Computed values

Calculations on AgAl$_4$Co$_2$Ru (I4/mmm) with BLYP yield a volume of 13.9 Å³ per atom.